Computed values

compound  symmetry  functional  result
Ta3WRu2  Imma  r2SCAN meta-GGA  single-crystal elastic constant C44 106 GPa; single-crystal elastic constant C55 137 GPa; single-crystal elastic constant C66 110 GPa
AgCuGa₂Te₂Se₂  C2  r²SCAN+rVV10  single-crystal elastic constant C44 28.2 GPa; single-crystal elastic constant C55 14.6 GPa; single-crystal elastic constant C66 30.5 GPa; single-crystal elastic constant C15 0.7 GPa; single-crystal elastic constant C25 0.8 GPa; single-crystal elastic constant C35 0.5 GPa
K2NiF4-type SrLaCoO₄  I4mm  r²SCAN+U  single-crystal elastic constant C11 325 GPa; single-crystal elastic constant C12 63.4 GPa; single-crystal elastic constant C13 97.0 GPa; single-crystal elastic constant C33 293 GPa; single-crystal elastic constant C44 79.9 GPa; single-crystal elastic constant C66 84.0 GPa
C₄H₁₀Bi  P2₁/c  r²SCAN+rVV10  single-crystal elastic constant C11 25.7 GPa; single-crystal elastic constant C12 7.2 GPa; single-crystal elastic constant C13 6.4 GPa; single-crystal elastic constant C22 16.0 GPa; single-crystal elastic constant C23 4.7 GPa; single-crystal elastic constant C33 16.2 GPa
EuZnSbF  P4/nmm  r2SCAN meta-GGA  single-crystal elastic constant C11 112 GPa; single-crystal elastic constant C12 24.2 GPa; single-crystal elastic constant C13 37.6 GPa; single-crystal elastic constant C33 63.1 GPa; single-crystal elastic constant C44 19.1 GPa; single-crystal elastic constant C66 18.4 GPa
Ba₂Ir₃O₈  C2/m  r2SCAN meta-GGA  single-crystal elastic constant C11 138 GPa; single-crystal elastic constant C12 71.9 GPa; single-crystal elastic constant C13 90.7 GPa; single-crystal elastic constant C22 233 GPa; single-crystal elastic constant C23 117 GPa; single-crystal elastic constant C33 209 GPa
SrRuSi₂  P2₁/m  r2SCAN meta-GGA  single-crystal elastic constant C11 204 GPa; single-crystal elastic constant C12 69.8 GPa; single-crystal elastic constant C13 61.4 GPa; single-crystal elastic constant C22 164 GPa; single-crystal elastic constant C23 72.1 GPa; single-crystal elastic constant C33 182 GPa
Er(NO₃)₃  P2₁/c  r²SCAN+rVV10  single-crystal elastic constant C44 9.9 GPa; single-crystal elastic constant C55 11.1 GPa; single-crystal elastic constant C66 18.4 GPa; single-crystal elastic constant C15 -5.1 GPa; single-crystal elastic constant C25 -3.3 GPa; single-crystal elastic constant C35 -6.2 GPa
Y2In3Sn  Pmm2  r2SCAN meta-GGA  single-crystal elastic constant C44 3.4 GPa; single-crystal elastic constant C55 46.7 GPa; single-crystal elastic constant C66 44.4 GPa
Mg4Pt2AlGe  P-6m2  r2SCAN meta-GGA  single-crystal elastic constant C11 214 GPa; single-crystal elastic constant C12 97.1 GPa; single-crystal elastic constant C13 32.5 GPa; single-crystal elastic constant C33 165 GPa; single-crystal elastic constant C44 55.5 GPa
Ga₂Sn₂S₅  Pna2₁  r2SCAN meta-GGA  single-crystal elastic constant C11 58.1 GPa; single-crystal elastic constant C12 8.5 GPa; single-crystal elastic constant C13 14.6 GPa; single-crystal elastic constant C22 50.1 GPa; single-crystal elastic constant C23 19.4 GPa; single-crystal elastic constant C33 51.8 GPa
Sc₄NiRh₂Zn  R3̄m  r2SCAN meta-GGA  single-crystal elastic constant C11 185 GPa; single-crystal elastic constant C12 93.5 GPa; single-crystal elastic constant C13 87.0 GPa; single-crystal elastic constant C33 187 GPa; single-crystal elastic constant C44 47.3 GPa; single-crystal elastic constant C14 -4.3 GPa
AgBiO₂  P2₁/m  r²SCAN+rVV10  single-crystal elastic constant C46 -12.7 GPa
C₆H₂₁BN₃P  Cc  r²SCAN+rVV10  single-crystal elastic constant C46 0.5 GPa
Rb₂PdC₂  P3̄m1  r2SCAN meta-GGA  single-crystal elastic constant C11 36.8 GPa; single-crystal elastic constant C12 18.1 GPa; single-crystal elastic constant C13 10.2 GPa; single-crystal elastic constant C33 234 GPa; single-crystal elastic constant C44 4.9 GPa; single-crystal elastic constant C14 -2.5 GPa
Sr₇LaFe₈O₂₄  Pm3̄m  r²SCAN+U  single-crystal elastic constant C11 284 GPa; single-crystal elastic constant C12 111 GPa; single-crystal elastic constant C44 110 GPa
Y3VO6  Cmc21  r²SCAN+U  single-crystal elastic constant C11 240 GPa; single-crystal elastic constant C12 93.7 GPa; single-crystal elastic constant C13 67.0 GPa; single-crystal elastic constant C22 266 GPa; single-crystal elastic constant C23 49.0 GPa; single-crystal elastic constant C33 253 GPa
GdRuO₄  P1̄  r2SCAN meta-GGA  single-crystal elastic constant C44 55.6 GPa; single-crystal elastic constant C55 45.2 GPa; single-crystal elastic constant C66 98.5 GPa; single-crystal elastic constant C14 -16.7 GPa; single-crystal elastic constant C15 -13.5 GPa; single-crystal elastic constant C16 -4.7 GPa
AuAs₂Te  P2/m  r2SCAN meta-GGA  single-crystal elastic constant C44 31.9 GPa; single-crystal elastic constant C55 40.9 GPa; single-crystal elastic constant C66 53.5 GPa; single-crystal elastic constant C15 -11.1 GPa; single-crystal elastic constant C25 -29.7 GPa; single-crystal elastic constant C35 -1.6 GPa
Cu₂HgSiSe₂S₂  C2  r2SCAN meta-GGA  single-crystal elastic constant C46 -1.6 GPa
Ba₂Sr₁₃  P1̄  r2SCAN meta-GGA  single-crystal elastic constant C24 -2.0 GPa; single-crystal elastic constant C25 1.3 GPa; single-crystal elastic constant C26 4.4 GPa; single-crystal elastic constant C34 0.9 GPa; single-crystal elastic constant C35 -5.3 GPa; single-crystal elastic constant C36 -0.2 GPa
ordered SrSe₀.₂S₀.₈  C2/m  r²SCAN+rVV10  single-crystal elastic constant C11 89.6 GPa; single-crystal elastic constant C12 38.9 GPa; single-crystal elastic constant C13 29.3 GPa; single-crystal elastic constant C22 96.6 GPa; single-crystal elastic constant C23 22.4 GPa; single-crystal elastic constant C33 106 GPa
chromium uranate (CrUO₄)  Pbcn  r²SCAN+U  single-crystal elastic constant C44 68.6 GPa; single-crystal elastic constant C55 114 GPa; single-crystal elastic constant C66 72.4 GPa
Zr₃Fe₂Rh  P4/mmm  r2SCAN meta-GGA  single-crystal elastic constant C11 223 GPa; single-crystal elastic constant C12 85.7 GPa; single-crystal elastic constant C13 75.3 GPa; single-crystal elastic constant C33 221 GPa; single-crystal elastic constant C44 35.4 GPa; single-crystal elastic constant C66 50.8 GPa